{"compound": "GdAl3", "space_group": "R-3m, no. 166", "method": "PBEsol", "ħω_p for each spin channel [eV]": 2.5, "single-spin density of states at the Fermi energy [per eV per atom]": 0.16, "electron–phonon coupling constant λ for each spin channel": 0.23, "transport electron-phonon coupling constant for each spin channel": 0.23}
{"compound": "AgCr2Te4", "space_group": "Fd-3m, no. 227", "method": "PBEsol", "ω_p for majority-spin electrons [eV]": 1.7, "majority-spin density of states at the Fermi level [per eV per atom]": 0.30, "e–ph coupling parameter λ_maj of majority-spin electrons": 0.62, "transport EPC parameter in the majority spin channel": 0.62, "plasma frequency of the minority-spin carriers [eV]": 1.7, "density of states at the Fermi energy in the minority spin channel [per eV per atom]": 0.11}
{"compound": "TiMo2AlC2", "space_group": "P6_3/mmc, no. 194", "method": "r2SCAN", "a-axis plasma energy [eV]": 3.7, "Drude plasma energy ħω_p in the c direction [eV]": 2.4}
{"compound": "CaCo2Si2", "space_group": "I4/mmm, no. 139", "method": "r2SCAN", "a-axis plasma energy [eV]": 3.7, "Drude plasma energy ħω_p in the c direction [eV]": 4.9}
{"compound": "Ba2Sb", "space_group": "I4/mmm, no. 139", "method": "r2SCAN", "Drude plasma frequency [eV]": 1.9, "rms Fermi velocity √⟨v_F²⟩ [×10⁶ m/s]": 0.38, "logarithmic moment ω_ln of the Eliashberg function [meV]": 6.2, "ħω̄_2 [meV]": 7.1, "λ⟨(ħω)²⟩ [meV²]": 18, "phonon energy at which the cumulative electron-phonon coupling λ(ω) reaches half its total [meV]": 5.4}
{"compound": "ScRhSi", "space_group": "Pnma, no. 62", "method": "r2SCAN", "Drude plasma frequency [eV]": 2.7, "rms Fermi velocity √⟨v_F²⟩ [×10⁶ m/s]": 0.36, "total DOS at the Fermi level (both spins) [per eV per atom]": 0.34, "λ": 0.28, "electron–phonon transport coupling constant λ_tr": 0.29, "phonon energy ħω where cumulative λ_tr(ω) reaches λ_tr/2 [meV]": 21}
{"compound": "VWMo", "space_group": "I4mm, no. 107", "method": "PBEsol + spin-orbit coupling", "a-axis plasma energy [eV]": 7.0, "Drude plasma energy ħω_p in the c direction [eV]": 6.3}
{"compound": "ThSi", "space_group": "Pnma", "method": "PBEsol + spin-orbit coupling", "Drude plasma frequency [eV]": 2.5, "rms Fermi velocity √⟨v_F²⟩ [×10⁶ m/s]": 0.28, "total DOS at the Fermi level (both spins) [per eV per atom]": 0.69, "λ": 0.44, "electron–phonon transport coupling constant λ_tr": 0.43, "phonon energy ħω where cumulative λ_tr(ω) reaches λ_tr/2 [meV]": 12}